Calculated properties

K2CaP2O6 (C2/m); DFT (r2SCAN); net magnetic moment 0.00 μB/formula unit
CdZnCl4 (P21/m); r²SCAN+rVV10; total magnetic moment per formula unit 0.00 μ_B